When I4LiO12Tl (P-1, no. 2) is calculated with r2SCAN+rVV10, the energy above the ground-state hull is 0.0 meV/atom, the cohesive energy is 3.05 eV atom⁻¹, the ρ is 5.55 g/cm³ and the spin-orbit-corrected formation energy per atom is -0.590 eV atom⁻¹. When Cl6MgNiRb (C2, no. 5) is calculated with r2SCAN+U+rVV10, the energy above the ground-state hull is 111 meV/atom and the ρ is 2.60 g/cm³. We ran r2SCAN+U on Cl6KPuTl (Cc, no. 9) and found that its energy above the ground-state hull is 8 meV/atom and its ρ is 4.27 g/cm³. When KPuSe2 (R-3m) is calculated with r2SCAN+rVV10, the energy above the ground-state hull is 0.0 meV/atom, the cohesive energy is 4.34 eV atom⁻¹, the ρ is 6.10 g/cm³ and the spin-orbit-corrected formation energy per atom is -1.817 eV atom⁻¹. In experiments on K2HfF6 (C2/c), the density is 4.76 g/cm³. We ran DFT-r2SCAN on potassium hexafluorohafnate (C2/c, no. 15) and found that its energy above the ground-state hull is 0.0 meV/atom, its cohesive energy is 5.19 eV atom⁻¹, its ρ is 4.80 g/cm³ and its spin-orbit-corrected formation energy per atom is -3.710 eV atom⁻¹. We ran DFT-r2SCAN on NaLa2RhO6 (P21/c) and found that its energy above the ground-state hull is 0.0 meV/atom, its cohesive energy is 5.61 eV atom⁻¹ and its ρ is 6.27 g/cm³. We ran r2SCAN+rVV10 on C7H5N3O (P2_1/c, no. 14) and found that its energy above the ground-state hull is 379 meV/atom, its cohesive energy is 5.12 eV atom⁻¹ and its ρ is 1.54 g/cm³. We ran r2SCAN+rVV10 on C4H15N9O12 (P-1, no. 2) and found that its energy above the ground-state hull is 583 meV/atom, its cohesive energy is 3.88 eV atom⁻¹ and its ρ is 1.87 g/cm³.